Simulation summary

As2O3 (Cmc21); r2SCAN meta-GGA; E_f -1.2 eV atom⁻¹ [expt.: As4O6 (monoclinic, P21/c): formation enthalpy = -1309.6 kJ/mol (298 K)]